{"formula": "C-type vanadium(III) metaphosphate", "xc": "r²SCAN+U", "energy above hull [meV/atom]": 0.0, "density [g/cm³]": 2.99}